{"formula": "YFeB4", "sg": "Pbam", "xc": "r²SCAN", "remark": "the magnetic order is undecided", "magnetic moment per formula unit [μB]": 0.00}
{"formula": "LaSI", "sg": "Pnma, no. 62", "xc": "PBE", "magnetic moment per formula unit [μB]": 0.00}
{"formula": "Sc₂Au₂In intermetallic", "sg": "P4/mbm, no. 127", "xc": "r²SCAN", "magnetic moment per formula unit [μB]": 0.00}
{"formula": "Sc8O7", "sg": "R-3m", "xc": "r²SCAN", "magnetic moment per formula unit [μB]": 0.00}
{"formula": "barium iron oxide (BaFeO₃)", "sg": "Pm3̄m, no. 221", "xc": "PBE", "magnetic moment per formula unit [μB]": 3.62}
{"formula": "LiPbBrF₂", "sg": "P4mm, no. 99", "xc": "r²SCAN+rVV10", "magnetic moment per formula unit [μB]": 0.00}
{"formula": "Mn₂Bi intermetallic", "sg": "P4/nmm, no. 129", "xc": "r²SCAN", "remark": "not the ground state; doubtful: two programs disagree under PBEsol", "magnetic moment per formula unit [μB]": 7.9}
{"formula": "SrMnGa₃ intermetallic", "sg": "Pm3̄m, no. 221", "xc": "r²SCAN", "magnetic moment per formula unit [μB]": 0.00}
{"formula": "barium copper nickel oxide (Ba₃CuNiO₅)", "sg": "Pmmn, no. 59", "xc": "r²SCAN+U", "magnetic moment per formula unit [μB]": 0.00}
{"formula": "covellite CuS", "xc": "MS2", "magnetic moment per formula unit [μB]": 0.00}
{"formula": "cesium copper manganese fluoride (Cs₂CuMnF₆)", "sg": "I4/mmm, no. 139", "xc": "r²SCAN+U", "magnetic moment per formula unit [μB]": 6.0}
{"formula": "Eu₄MgSe₂Te₃", "sg": "R3m, no. 160", "xc": "MGGAC", "remark": "another spin order may be lower", "magnetic moment per formula unit [μB]": 28.0}